Within rev-vdW-DF2, boron nitride (BN) in Fmm2 ((010) biaxial strain, ε = -1%) is found to have a first-shell N bond distance (max.) of 1.436 angstrom and an out-of-plane strain ε_⊥ for the (010) orientation of -0.081 %.